According to PBE, Ta (Im-3m, no. 229) has a cell volume V of 36.61 Å³ and a number of atoms in the cell of 2.